Simulation summary

Compound	Symmetry	Theory	Remark	Result
Fr₂NaFeCl₆	Fm3̄m, No. 225	optPBE-vdW	another spin order may be lower	total spin moment 5.0 μB per formula unit
MnFePt₂	P4/mmm, No. 123	SCAN	not the ground state	total spin moment 8.10 μB/formula unit